r2SCAN gives tetragonal Au1 Si3 Sr1 (No. 107) an electronic DOS at the Fermi energy of 0.24 per eV per atom.